Computed values

crystal & symmetry & functional & result \\
\hline
orthorhombic Hg2AgPO4 & Pbam, #55 & r2SCAN shifted to the HSE06 gap & refractive index n (λ → ∞) 2.15; high-frequency dielectric constant 4.63; index of refraction at 589 nm 2.26; birefringence Δn at long wavelengths 0.210; birefringence at 589 nm 0.263; E_onset (direct absorption, α = 1/μm) 3.17 eV \\
LaTe2O5Br & I4/mmm & r2SCAN+rVV10 shifted to the HSE06 gap & refractive index n (λ → ∞) 2.37; high-frequency dielectric constant 5.64; index of refraction at 589 nm 2.48; birefringence Δn at long wavelengths 0.203; birefringence at 589 nm 0.233; Abbe coefficient 17 \\
rhombohedral silver copper fluoride Ag3CuF6 & R-3, #148 & r2SCAN shifted to the HSE06 gap & refractive index n (λ → ∞) 2.39; high-frequency dielectric constant 5.70; index of refraction at 589 nm 1.51; birefringence Δn at long wavelengths 0.074; birefringence at 589 nm 0.382; E_onset (direct absorption, α = 1/μm) 1.69 eV \\
rhombohedral strontium manganese fluoride SrMnF6 & R-3m, #166 & r2SCAN+U shifted to the HSE06 gap & refractive index n (λ → ∞) 1.64; high-frequency dielectric constant 2.68; index of refraction at 589 nm 1.66; birefringence Δn at long wavelengths 0.043; birefringence at 589 nm 0.045; Abbe coefficient 40 \\
monoclinic lithium thallium tin telluride LiTlSnTe2 & C2/m, #12 & r2SCAN+rVV10 shifted to the HSE06 gap & refractive index n (λ → ∞) 3.39; high-frequency dielectric constant 11.5; index of refraction at 589 nm 4.25; birefringence Δn at long wavelengths 0.316; birefringence at 589 nm 0.985; E_onset (direct absorption, α = 1/μm) 1.35 eV \\
LiLa2NpS6 & P21/c & r2SCAN shifted to the HSE06 gap & refractive index n (λ → ∞) 2.60; high-frequency dielectric constant 6.79; index of refraction at 589 nm 2.95; birefringence Δn at long wavelengths 0.081; birefringence at 589 nm 0.242; E_onset (direct absorption, α = 1/μm) 1.86 eV \\
orthorhombic bismuth magnesium zinc oxide BiMgZnO4 & Imma, #74 & r2SCAN shifted to the HSE06 gap & refractive index n (λ → ∞) 3.07; high-frequency dielectric constant 9.42; index of refraction at 589 nm 1.17; birefringence Δn at long wavelengths 0.649; birefringence at 589 nm 0.802; E_onset (direct absorption, α = 1/μm) 1.11 eV \\
orthorhombic calcium manganese selenide Ca2MnSe3 & Cmcm, #63 & r2SCAN+rVV10 shifted to the HSE06 gap & refractive index n (λ → ∞) 2.35; high-frequency dielectric constant 5.53; index of refraction at 589 nm 2.50; birefringence Δn at long wavelengths 0.038; birefringence at 589 nm 0.053; E_onset (direct absorption, α = 1/μm) 3.21 eV \\
monoclinic Al2Cs2O3F2 & C2/m, #12 & r2SCAN shifted to the HSE06 gap & refractive index n (λ → ∞) 1.56; high-frequency dielectric constant 2.44; index of refraction at 589 nm 1.57; birefringence Δn at long wavelengths 0.011; birefringence at 589 nm 0.011; Abbe coefficient 65 \\
monoclinic C4H5DyN2O7S & P2_1/c, #14 & r2SCAN+rVV10 shifted to the HSE06 gap & refractive index n (λ → ∞) 1.72; high-frequency dielectric constant 2.94; index of refraction at 589 nm 1.74; birefringence Δn at long wavelengths 0.191; birefringence at 589 nm 0.213; Abbe coefficient 37 \\
rhombohedral sodium yttrium plutonium sulfide Na4YPu3S8 & R-3m, #166 & r2SCAN shifted to the HSE06 gap & refractive index n (λ → ∞) 2.26; high-frequency dielectric constant 5.11; index of refraction at 589 nm 2.46; birefringence Δn at long wavelengths 0.250; birefringence at 589 nm 0.399; E_onset (direct absorption, α = 1/μm) 2.34 eV \\
monoclinic Tl2K2Se2S & C2/m, #12 & r2SCAN+rVV10 shifted to the HSE06 gap & refractive index n (λ → ∞) 3.78; high-frequency dielectric constant 14.3; birefringence Δn at long wavelengths 3.217; birefringence at 589 nm 2.928; E_onset (direct absorption, α = 1/μm) 0.59 eV; calculated onset–gap separation (E_onset − E_gap) 0.15 eV \\
triclinic Ni3OF5 & P1, #1 & r2SCAN+U shifted to the HSE06 gap & refractive index n (λ → ∞) 1.68; high-frequency dielectric constant 2.82; index of refraction at 589 nm 1.73; birefringence Δn at long wavelengths 0.048; birefringence at 589 nm 0.054; Abbe coefficient 15 \\
RbGe2Br5 & Cmcm & r2SCAN+rVV10 shifted to the HSE06 gap & refractive index n (λ → ∞) 2.40; high-frequency dielectric constant 5.77; index of refraction at 589 nm 2.94; birefringence Δn at long wavelengths 0.574; birefringence at 589 nm 1.544; E_onset (direct absorption, α = 1/μm) 2.22 eV \\
orthorhombic cesium rubidium copper fluoride CsRbCuF4 & Cmcm, #63 & r2SCAN shifted to the HSE06 gap & refractive index n (λ → ∞) 1.53; high-frequency dielectric constant 2.34; index of refraction at 589 nm 1.55; birefringence Δn at long wavelengths 0.044; birefringence at 589 nm 0.066; Abbe coefficient 34 \\
cubic strontium tin boride SrSnB12 & Fm-3m, #225 & r2SCAN shifted to the HSE06 gap & refractive index n (λ → ∞) 3.11; high-frequency dielectric constant 9.65; index of refraction at 589 nm 3.44; E_onset (direct absorption, α = 1/μm) 2.60 eV; calculated onset–gap separation (E_onset − E_gap) 1.70 eV; E_onset (direct absorption, α = 10/μm) 3.23 eV \\